Calculated properties

Crystal	Symmetry	System	Method	Surface energy [J/m²]
LaMg2Ni9(0001) surface	R-3m, no. 166	-	DFT (r2SCAN)	1.89
Sc4HfN5	Immm	(010) surface	DFT-PBEsol	1.45